- cubic copper titanium selenide Cu3TiSe4 (P-43m): RPBE (remark: relaxed again to a volume 11% larger than its try's) energy of adsorption of OOH (GGA-RPBE) 3.66 eV